Simulation summary

At the r²SCAN level, monoclinic PbSeO₄ shows a ρ of 6.42 g/cm³, an energy above the convex hull of competing phases of -106 meV/atom and a cohesion energy of 3.83 eV/atom. In experiments on PbSeO4 (P21/c), the density is 6.48 g/cm³ (monoclinic, X-ray diffraction).
According to r²SCAN, Sr9Ca17CdO27 in R3m has a ρ of 4.18 g/cm³, an energy above the convex hull of competing phases of 26 meV/atom and a cohesion energy of 5.44 eV/atom.
At the r2SCAN+rVV10 level, amorphous Si–Al–O–N (31.6 at.% Si, 10.5 at.% Al, 15.6 at.% O and 42.2 at.% N) (remark: a learned potential made the glass) shows a mass density of 2.94 g/cm³.
At the r2SCAN+rVV10 level, amorphous Ge50Ti26Zr24 oxide (remark: a learned potential made the glass) shows a mass density of 4.375 g/cm³, an E-modulus of 84.347 GPa, an avg. CN of cations of 5.015, a mean bond distance of 1.916 angstrom and a formation energy per atom of -2.574 eV/atom.
At the r2SCAN+rVV10 level, Be3P2Se2 in I41/amd shows a ρ of 3.56 g/cm³, an energy above the convex hull of competing phases of 38 meV/atom and a cohesion energy of 4.12 eV/atom.
According to r²SCAN, orthorhombic LaInO₃ in No. 62 has a ρ of 7.12 g/cm³, an energy above the convex hull of competing phases of -31 meV/atom and a cohesion energy of 5.76 eV/atom.
At the r2SCAN+U level, cubic Cu₆CrO₈Cl in No. 225 shows a ρ of 5.46 g/cm³, an energy above the convex hull of competing phases of 23 meV/atom and a Fermi-level density of states of 0.03 per eV per atom.
According to r2SCAN+rVV10, amorphous Ge29Si21Te42Se8 (remark: a learned potential made the glass) has a mass density of 4.65 g/cm³.
According to r2SCAN+rVV10, Al3Si4Sb3 in Imm2 has a ρ of 3.68 g/cm³, an energy above the convex hull of competing phases of 105 meV/atom and a cohesion energy of 3.93 eV/atom.
According to r2SCAN+rVV10, amorphous Ti–Zn–O (23.4 at.% Ti, 14.9 at.% Zn and 61.7 at.% O) (remark: a learned potential made the glass) has a mass density of 4.517 g/cm³, an E-modulus of 111.441 GPa, an avg. CN of cations of 5.212, a mean bond distance of 1.960 angstrom and a formation energy per atom of -2.794 eV/atom.
According to r²SCAN, rhombohedral BaSr₃Ca₃ in No. 148 has a ρ of 2.37 g/cm³.
At the r²SCAN level, orthorhombic Sc₅Ge₂Se₂ in No. 64 shows a ρ of 4.93 g/cm³, an energy above the convex hull of competing phases of 75 meV/atom, a cohesion energy of 4.94 eV/atom and a Fermi-level density of states of 0.59 per eV per atom.
At the r²SCAN level, AgPd3S4 in P42/m shows a ρ of 6.30 g/cm³, an energy above the convex hull of competing phases of 23 meV/atom, a cohesion energy of 3.73 eV/atom and a Fermi-level density of states of 0.27 per eV per atom.
According to r²SCAN, tetragonal SrGa₆ in No. 123 has a ρ of 5.75 g/cm³.
At the r2SCAN+rVV10 level, trigonal Al₂VTe₄ in No. 164 shows a ρ of 4.88 g/cm³ and a cohesion energy of 3.76 eV/atom.
At the r²SCAN level, tetragonal V₉Mn₁₂InGa₂ in No. 139 shows a ρ of 6.83 g/cm³, an energy above the convex hull of competing phases of 15 meV/atom, a cohesion energy of 3.93 eV/atom and a Fermi-level density of states of 0.36 per eV per atom.
According to r²SCAN, HfZrCN in P-6m2 has a ρ of 9.952 g/cm³, an average distance from each atom to its closest neighbor of 2.281 angstrom, a lattice constant a of 3.213 angstrom, a lattice constant c of 11.04 angstrom and an average of the 6 shortest interatomic distances from the Zr site of 2.318 angstrom.
At the r²SCAN level, monoclinic Cu₂TiO₅ in No. 5 shows a ρ of 4.91 g/cm³, an energy above the convex hull of competing phases of 65 meV/atom and a cohesion energy of 4.91 eV/atom.
According to r²SCAN, orthorhombic Co₂PtCu₂ in No. 65 has a ρ of 12.10 g/cm³, an energy above the convex hull of competing phases of 55 meV/atom, a cohesion energy of 4.65 eV/atom and a Fermi-level density of states of 0.55 per eV per atom.
According to r2SCAN+rVV10, SrAu3In3 in Pmmn has a ρ of 10.55 g/cm³, an energy above the convex hull of competing phases of -22 meV/atom, a cohesion energy of 3.60 eV/atom and a Fermi-level density of states of 0.34 per eV per atom.
At the r²SCAN level, cubic TiTa₃ in No. 225 shows a ρ of 13.73 g/cm³, an energy above the convex hull of competing phases of 62 meV/atom, a cohesion energy of 7.08 eV/atom and a Fermi-level density of states of 1.37 per eV per atom.
According to r²SCAN, monoclinic Pd₂WO₄ in No. 15 has a ρ of 8.70 g/cm³, a cohesion energy of 5.35 eV/atom and a Fermi-level density of states of 0.157 per eV per atom.
According to r2SCAN+rVV10, monoclinic SrSc₂TiS₆ in No. 12 has a ρ of 2.91 g/cm³, an energy above the convex hull of competing phases of 33 meV/atom and a cohesion energy of 5.44 eV/atom.
According to r²SCAN, cubic Fe₃Pd₄Al₈ in No. 221 has a ρ of 6.38 g/cm³, an energy above the convex hull of competing phases of 30 meV/atom, a cohesion energy of 4.53 eV/atom and a Fermi-level density of states of 0.29 per eV per atom.
At the r²SCAN level, δ-TaNO shows a ρ of 8.929 g/cm³, an average distance from each atom to its closest neighbor of 1.950 angstrom, a lattice constant a of 3.908 angstrom, a lattice constant c of 10.28 angstrom and an average of the 5 shortest interatomic distances from the Ta site of 1.996 angstrom.
According to vdW-DF-cx, Pt3S2 in R-3m has a ρ of 10.59 g/cm³, an energy above the convex hull of competing phases of 546 meV/atom and a Fermi-level density of states of 0.65 per eV per atom.
According to r²SCAN, rhombohedral Zr₄C₂Bi in No. 166 has a ρ of 7.75 g/cm³.
At the r²SCAN level, rock-salt GeC shows a ρ of 6.838 g/cm³, an average distance from each atom to its closest neighbor of 2.174 angstrom, a lattice constant a of 4.348 angstrom and a closest interatomic contact involving germanium of 2.174 angstrom.
At the r²SCAN level, monoclinic YAlGeO₅ in No. 15 shows a ρ of 4.98 g/cm³.
At the r2SCAN+U level, monoclinic Co₂GeO₅ in No. 15 shows a ρ of 6.40 g/cm³ and an energy above the convex hull of competing phases of 83 meV/atom.
According to HSE, monoclinic LuWN₃ in No. 12 has a ρ of 9.565 g/cm³, an average distance from each atom to its closest neighbor of 1.934 angstrom, a lattice constant a of 13.60 angstrom, a b lattice parameter of 3.501 angstrom, a lattice constant c of 5.859 angstrom and a β (conventional cell) of 93.92 °.
At the r²SCAN level, monoclinic TaNbMo₂ in No. 12 shows a ρ of 11.59 g/cm³, an average distance from each atom to its closest neighbor of 2.753 angstrom, a lattice constant a of 5.651 angstrom, a b lattice parameter of 8.936 angstrom, a lattice constant c of 2.820 angstrom and a β (conventional cell) of 110.5 °.